DFT results

According to r²SCAN (Freysoldt), 35%-Al AlGaN with Si doping of 10^17.6/cm³ at a growth temperature of 1300 °C and a relative chemical potential Δμ(N) of −1.1 eV has a log10 electron carrier concentration (cm^-3) of 17.42, a log10 of the total cation vacancy concentration (free and bound) in cm⁻³ of 5.450 and a thermodynamic supersaturation of the donor impurity of -1.14 eV.